trigonal PdHgS₂ (P3m1, trigonal) by PBEsol+DMFT -> Sommerfeld coefficient γ 3.592 mJ/(mol K²)
cubic CmPdBi (F4̄3m, cubic) by r²SCAN+rVV10 -> hull distance 0.0 meV per atom, E_coh 4.64 eV per atom, Fermi-level density of states 0.003 per eV per atom, band value of the electronic specific heat coefficient 0.008 ×10⁻⁴ k_B/K per atom, density 12.17 g/cm^3, total magnetic moment 0.00 μB per formula unit
BaYIn2 (P4/mmm) by r2SCAN -> hull distance 24 meV per atom, E_coh 3.32 eV per atom, Fermi-level density of states 0.62 per eV per atom, band value of the electronic specific heat coefficient 5.84 mJ/(mol K²), density 5.91 g/cm^3
hexagonal Zr₅AgPb₃ (P6₃/mcm, hexagonal) by r2SCAN -> hull distance 0.0 meV per atom, E_coh 4.76 eV per atom, Fermi-level density of states 0.82 per eV per atom, band value of the electronic specific heat coefficient 17.46 mJ/(mol K²), density 9.75 g/cm^3, formation energy per atom including spin-orbit coupling -0.355 eV per atom
amorphous hafnium lanthanum strontium aluminum oxide (La/(Hf+La+Sr+Al) = 0.24, Sr/(Hf+La+Sr+Al) = 0.24, Al/(Hf+La+Sr+Al) = 0.21) by r²SCAN+rVV10 (remark: a learned potential made the glass) -> vibrational contribution to the entropy at 300 K 2.69 k_B per atom, zero-point vibrational energy 63.2 meV per atom
monoclinic Hf₄CoPdP₂ (Pm, monoclinic) by r2SCAN -> hull distance 80 meV per atom, E_coh 6.08 eV per atom, Fermi-level density of states 0.51 per eV per atom, band value of the electronic specific heat coefficient 9.60 mJ/(mol K²), density 11.58 g/cm^3, formation energy per atom including spin-orbit coupling -0.952 eV per atom
tetragonal La₂Rh₂Au (P4/mbm, tetragonal) by r2SCAN -> hull distance 27 meV per atom, E_coh 5.21 eV per atom, Fermi-level density of states 0.62 per eV per atom, band value of the electronic specific heat coefficient 7.30 mJ/(mol K²), density 10.15 g/cm^3, formation energy per atom including spin-orbit coupling -0.785 eV per atom
cubic RhIrAl₂ (Fm3̄m, cubic) by PBEsol -> softest optical mode frequency at q = 0 (negative if unstable) 181.1 cm^-1, mean linear thermal expansivity at 300 K 8.293 ×10⁻⁶ K⁻¹, Grüneisen parameter at 300 K 2.032, isobaric heat capacity C_p at T = 300 K 91.12 J/(mol K), standard entropy at 298.15 K 106.12 J/(mol K)